Ag<sub>5</sub>Au<sub>3</sub> [Cmmm, No. 65] / DFT (r2SCAN) / ΔE<sub>hull</sub>: 3 meV per atom / crystal binding energy relative to isolated atoms: 3.14 eV atom⁻¹ / density of states at the Fermi level: 0.24 per eV per atom / γ<sub>bare</sub>: 4.56 mJ/(mol K²) / mass density: 13.51 g cm⁻³ / E<sub>form</sub> (SOC): -0.064 eV atom⁻¹
CoSe, nanosheet, 180°-twisted bilayer, Se-on-Se stacking / PBEsol+DMFT / Sommerfeld coefficient γ: 6.562 mJ/(mol K²)
TiSiC2 [P63mc] / DFT (r2SCAN) / S(298.15 K): 49.68 J/(mol K)
Y<sub>2</sub>Fe<sub>12</sub>Co<sub>5</sub> [R-3m, No. 166] / DFT (r2SCAN) / ΔE<sub>hull</sub>: 86 meV per atom / crystal binding energy relative to isolated atoms: 4.67 eV atom⁻¹ / density of states at the Fermi level: 0.67 per eV per atom / γ<sub>bare</sub>: 29.8 mJ/(mol K²) / mass density: 7.40 g cm⁻³
HfTiGe [I4/mmm], (001) surface, 14.7 Å film / PBEsol+DMFT / Sommerfeld coefficient γ: 7.092 mJ/(mol K²)
Pd [Fm-3m, No. 225] / PBEsol+DMFT / Sommerfeld coefficient γ: 6.923 mJ/(mol K²); vs experimental value: Sommerfeld coefficient 9.42 mJ/(mol K²) (low-temperature calorimetry)
ZrCoSi(001) surface [Pnma, No. 62], 10.6 Å thick film / PBEsol+DMFT / Sommerfeld coefficient γ: 9.327 mJ/(mol K²)
MgMoRu2 [P4/mmm] / DFT (r2SCAN) / ΔE<sub>hull</sub>: 32 meV per atom / crystal binding energy relative to isolated atoms: 5.05 eV atom⁻¹ / density of states at the Fermi level: 0.50 per eV per atom / γ<sub>bare</sub>: 4.72 mJ/(mol K²) / mass density: 9.04 g cm⁻³